crystal  symmetry  case  functional  remark  result
I$_6$K$_5$Rb  C2/m, monoclinic  -  HSE06 hybrid DFT  -  computed band gap 5.00 eV
BaZnCm$_2$S$_5$  I4/mcm, tetragonal  -  r2SCAN meta-GGA  -  electron DOS effective mass 0.69 m₀; N$_C$ (300 K) 1.4e+19 per cm³; CB1–CB2 separation within the CBM spin channel 0.45 eV; effective mass of holes 0.80 m₀; m$_{dh}$* 0.95 m₀; 300 K effective density of valence-band states N$_V$ 2.3e+19 per cm³
AlAs$_2$Ga$_4$Sb$_3$  Imm2, orthorhombic  -  HSE06 hybrid DFT  -  cell volume per atom 26.5 A^3/atom
MAX-phase Zr$_2$InN (0001) on a cubic Cu$_3$TaSe$_4$ (110) substrate  -  -  r2SCAN+rVV10 with HSE06 band edges  this method failed a lab check: a barrier's change between two metals on one substrate  Schottky barrier height for electrons 0.79 eV; Schottky barrier height for holes 1.61 eV
F$_8$PbRuTl$_2$  P2/m, monoclinic  -  r2SCAN shifted to the HSE06 gap  -  static refractive index n(0) 1.80; optical dielectric constant 3.25; refractive index at 589 nm 1.85; zero-frequency electronic birefringence Δn(0) 0.105; optical birefringence at 589 nm 0.132; direct absorption edge (α = 1 μm⁻¹) 3.56 eV
perovskite strontium tantalum oxynitride  -  -  r2SCAN meta-GGA  -  average electron effective mass 0.50 m₀
Al$_5$LaNi  P4/mmm, tetragonal  -  r2SCAN meta-GGA  -  V$_{zz}$(La) 3.64 ×10²¹ V/m²; EFG asymmetry parameter η at the La site 0.00; magnitude of the La quadrupole coupling constant 18.1 MHz; highest NQR transition frequency for La 3.89 MHz; V$_{zz}$(Ni) -1.51 ×10²¹ V/m²; EFG asymmetry parameter η at the Ni site 0.00
AgRb$_2$S$_4$V  Fddd, orthorhombic  -  r2SCAN+rVV10  -  magnitude of the S quadrupole coupling constant 6.89 MHz; highest NQR transition frequency for S 3.89 MHz
Ti2VS3Se3  Cm  -  rev-vdW-DF2  -  ΔH$_f$ -1.05 eV per atom
Ba$_3$CrNp$_2$O$_9$  P$\bar{3}$m1, trigonal  -  r2SCAN meta-GGA  -  Cr spin moment magnitude (with SOC) 2.40 μB; total spin mag. moment incl. SO coupling 1.72 μB per formula unit
BiCrGeO$_6$  P4$_2$nm, tetragonal  temperature: 300 K  r2SCAN+U  -  median mean free path of heat carriers 92 nm; median group velocity v$_g$ of the heat carriers 3.5 km s⁻¹; median heat-carrier lifetime 22 ps
Al$_2$IrSr$_2$  R$\bar{3}$m, rhombohedral  -  r2SCAN meta-GGA  -  hyperbolic window width 0.00 eV; mean imaginary dielectric constant ε₂ due to interband transitions at wavelengths of 800 to 2500 nm 19
MnNi$_2$Pd$_6$  C2/m, monoclinic  -  r2SCAN + SOC  -  spin magnetization μ₀M 0.71 T
IrSbSe$_4$  C2/m, monoclinic  -  r2SCAN+rVV10  -  m$_{dh}$* 1.3 m₀; 300 K effective density of valence-band states N$_V$ 3.8e+19 per cm³; splitting of the top two valence bands 0.30 eV
InPt$_2$Sc  P4/mmm, tetragonal  -  r2SCAN meta-GGA  -  cell volume per atom 17.6 A^3/atom
AuMoZr$_2$  Fm$\bar{3}$m, cubic  -  HSE06 hybrid DFT  -  frequency of the lowest Γ-point optical mode (negative values denote imaginary frequencies) 127.0 cm^-1
CsLu$_7$Se$_{11}$  Cmce, orthorhombic  cell and ions relaxed in r2SCAN+rVV10  r2SCANh  -  computed band gap 2.34 eV
As$_2$BiS$_4$  P1, triclinic  -  r2SCAN+rVV10  -  E_above_hull 90 meV/atom; cohesive energy 3.18 eV per atom; theoretical density 4.69 g/cm^3; energy of formation including the spin-orbit interaction -0.139 eV per atom
Mg8In3Ga2  Cmmm  -  r2SCAN meta-GGA  -  (ρλ)_max (worst transport axis) 27.3 ×10⁻¹⁶ Ω m²
Ba2TiO4  P21/c  holes  HSE06 + SOC  -  Seebeck coefficient at 900 K and a carrier concentration of 1e+18 cm⁻³ 772 μV K⁻¹; Seebeck coefficient at 900 K and a carrier concentration of 1e+19 cm⁻³ 574 μV K⁻¹; Seebeck coefficient at 900 K and a carrier concentration of 1e+20 cm⁻³ 376 μV K⁻¹; Seebeck coefficient at 900 K and a carrier concentration of 1e+21 cm⁻³ 184 μV K⁻¹
CaMnBeP2  P-3m1  -  r2SCAN meta-GGA  -  ΔH$_f$ -0.90 eV per atom
Cd$_2$Mg$_3$O$_8$Zn$_3$  Cm, monoclinic  -  WC  -  cell volume per atom 13.0 A^3/atom
Au$_4$Ti  I4/m, tetragonal  -  MACE-MPA-0 (machine-learned potential)  -  cell volume per atom 17.4 A^3/atom
CoMnO$_{12}$P$_4$  C2/c, monoclinic  -  r2SCAN+U  -  elastic stiffness C44 56.3 GPa; elastic stiffness C55 34.0 GPa; elastic stiffness C66 35.6 GPa; elastic stiffness C15 2.3 GPa; elastic stiffness C25 -5.2 GPa; elastic stiffness C35 1.1 GPa
Fe$_5$Ge$_3$  P6$_3$/mcm, hexagonal  Al$_{\mathrm{Fe}}$ center (8-fold site), 1 out of 20  r2SCAN meta-GGA  -  unit-cell parameter a 7.082 Å; cell parameter along the c axis 4.839 Å; average distance from the dopant site to its 8 nearest neighbors 2.525 Å; ΔV/V (per-atom volumes) 1.826 %
Pb$_2$MoO$_5$ (dilead molybdate)  I4mm, tetragonal  -  MN15-L  -  computed minimum direct band gap 2.745 eV
Na$_2$O$_7$Pa$_2$Rb  I4/mmm, tetragonal  -  r2SCAN meta-GGA  -  spontaneous magnetization 0.047 T; Fermi-level spin polarization -49 %
Se$_2$Te  P1, triclinic  -  r2SCAN+rVV10 shifted to the HSE06 gap  -  principal refractive index at 589 nm (axis inclined 14° to c) 3.59; refractive index for 589 nm light polarised at an angle of 18° to the b-axis 5.28; n (λ = 589 nm, E at 14° to a) 5.29
Ti4Ge4AsTe3  P4mm  -  r2SCAN meta-GGA  -  ΔH$_f$ -0.58 eV per atom
AsLaTe  Pnma, orthorhombic  p-type carriers  HSE06 + SOC  -  Seebeck coefficient at 600 K and a carrier concentration of 1e+18 cm⁻³ 177 μV K⁻¹; Seebeck coefficient at 600 K and a carrier concentration of 1e+19 cm⁻³ 368 μV K⁻¹; Seebeck coefficient at 600 K and a carrier concentration of 1e+20 cm⁻³ 191 μV K⁻¹; Seebeck coefficient at 600 K and a carrier concentration of 1e+21 cm⁻³ 47 μV K⁻¹
GePt$_4$Si$_3$Sr$_2$  P$\bar{4}$m2, tetragonal  -  r2SCAN meta-GGA  -  real part ε$_1$ of the complex permittivity for 633 nm light -12; ε$_2$ at 633 nm 13
MnGa  C2/m  -  r2SCAN meta-GGA  -  occupation n_3d per Mn atom 5.7; band center ε_3d − E$_F$ of occupied Mn states -2.57 eV; occupation n_4s per Ga atom 1.2; band center ε_4s − E$_F$ of occupied Ga states -7.04 eV; occupation n_4p per Ga atom 2.5; band center ε_4p − E$_F$ of occupied Ga states -3.89 eV